| formula | system | functional | remark | result |
|---|---|---|---|---|
| melt-quenched amorphous Sc₂O₃ | carbon interstitial defect (Cᵢ), site-averaged | HSE06 hybrid DFT | this method missed its lab check; a learned potential made the glass | E_vert(+3→+4) referenced to the valence band maximum 0.99 eV; E_CBM − ε_vert(+3→+4) 4.49 eV; E_vert(+3→+2) referenced to the valence band maximum 4.67 eV; E_CBM − ε_vert(+3→+2) 0.82 eV; E_vert(+2→+1) referenced to the valence band maximum 5.11 eV; E_CBM − ε_vert(+2→+1) 0.37 eV |
| melt-quenched amorphous TiO₂ | chlorine replacing oxygen (Cl_O), site-averaged | HSE06 hybrid DFT | this method missed its lab check; a learned potential made the glass | E_vert(0→+1) referenced to the valence band maximum 2.50 eV; E_CBM − ε_vert(0→+1) 1.74 eV |
| melt-quenched amorphous InGaZnO₄ | iridium replacing gallium (Ir_Ga), site-averaged | HSE06 hybrid DFT | this method missed its lab check; a learned potential made the glass; often inside a band | E_vert(+1→0) referenced to the valence band maximum 3.11 eV; E_CBM − ε_vert(+1→0) -0.42 eV |
| melt-quenched amorphous AlN | iron replacing aluminum (Fe_Al), site-averaged | HSE06 hybrid DFT | this method missed its lab check in oxides; a learned potential made the glass; only 3 of 6 sites gave a value | E_vert(0→+1) referenced to the valence band maximum 0.18 eV; E_CBM − ε_vert(0→+1) 3.35 eV |